DFT results

formula	space group	case	method	result
Ba3Ni2NpO9	#164	-	r2SCAN+U	magnitude of the spin contribution to the nickel magnetic moment in the presence of SOC 1.37 μ_B; magnitude of the spin contribution to the neptunium magnetic moment in the presence of SOC 0.93 μ_B; net spin magnetic moment including spin–orbit interaction 2.97 μB per formula unit
rutile tin dioxide	#136	defect pair of a substitutional niobium impurity at the tin site and an oxygen vacancy	r2SCAN meta-GGA	metastable charge-state transition level (3+/2+) referenced to the VBM 1.28 eV; metastable charge-state transition level (2+/1+) referenced to the VBM 1.36 eV
BaCdAu2Ga	#119	-	r2SCAN meta-GGA	c-axis resistivity–mean free path product 30.95 10⁻¹⁶ Ω m²
Mg2SSe	#166	under an applied pressure of 2.5 GPa	HSE06 hybrid DFT	theoretical energy gap 2.94 eV
ZrMoSi	#139	-	r2SCAN meta-GGA	unscreened Drude plasma frequency ħω_p 4.45 eV; lowest volume plasmon energy Ep 18.53 eV; localized surface plasmon resonance quality factor −ε1/ε2 at 633 nm 0.07; solar energy absorption of an opaque layer 40 %; daylight transmission at 10 nm thickness 18 %; hyperbolic bandwidth 0.00 eV
Zn2ScSbO6	#146	-	r2SCAN meta-GGA	ρ 5.89 g/cm³; decomposition energy (negative if stable) 8 meV atom⁻¹; cohesive energy per atom 4.84 eV per atom
GeSiO3	#221	-	r2SCAN meta-GGA	median optical excitation energy 6.413 eV
La5CoRe3O16	#2	-	r2SCAN+U	Re 5d orbital occupancy per atom 4.3; DOS-weighted average of E − E_VBM over occupied Re 5d states -5.42 eV; O 2p orbital occupancy per atom 4.8; DOS-weighted average of E − E_VBM over occupied O 2p states -4.53 eV
K2CaCd2S4	#12	-	r2SCAN+rVV10	nearest-neighbour bond length d(Cd–S) 2.45 Å; nearest-neighbour bond length d(Ca–S) 2.82 Å; nearest-neighbour bond length d(K–S) 3.27 Å
Ti5Co4In	#123	-	r2SCAN meta-GGA	N(EF) 0.56 per eV per atom
Sr12Co10O27	#1	-	HSE06 hybrid DFT	theoretical energy gap 2.35 eV
Sr2CuInO3S	P4/nmm	electrons	HSE06 + spin-orbit coupling	S (900 K, doping 1e+18 cm⁻³) -469 μV K⁻¹; S (900 K, doping 1e+19 cm⁻³) -274 μV K⁻¹; S (900 K, doping 1e+20 cm⁻³) -104 μV K⁻¹
NbMoTe4	Amm2	-1.6% uniaxial strain along [100]	HSE06 hybrid DFT	theoretical energy gap 0.00 eV
MgCu4P3	#123	-	r2SCAN meta-GGA	plasma energy ħω_p 3.92 eV; rms Fermi velocity ⟨v_F²⟩^(1/2) 6.30 ×10⁵ m/s; λ × ρ0 21.6 ×10⁻¹⁶ Ω m²; lowest plasma frequency ωp 3.74 eV; ωp,max 4.01 eV; figure of merit ρλ along the optimal transport axis 20.8 ×10⁻¹⁶ Ω m²
NaFeP	P4/nmm	at 1.5 GPa	vdW-DF-cx	volume 15.6 Å³ per atom
InGa2Sn2	#127	-	r2SCAN meta-GGA	resistivity–mean free path product along the worst axis 10.8 ×10⁻¹⁶ Ω m²